Calculated properties

Task: estimate the r2SCAN meta-GGA result for monoclinic Ag4SF2 (space group P2/m, #10).
Answer: silver 4d density of states at the Fermi energy per eV per silver atom 0.083, sulfur 3p density of states at the Fermi energy per eV per sulfur atom 0.69 and fluorine 2p density of states at the Fermi energy per eV per fluorine atom 0.041

Q: What does r2SCAN meta-GGA give for tetragonal Ti3PdC (space group I4/mcm, #140)?
A: The lightness (L*) is 74, the a* value is 1, the CIE 1976 b* coordinate is -7 and the chroma in the CIE L*a*b* colour space is 7.